Simulation summary

formula & space group & method & volume per atom [A^3/atom] \\
\hline
CaGeSe2 & Pmn21 & r²SCAN+rVV10 & 24.5 \\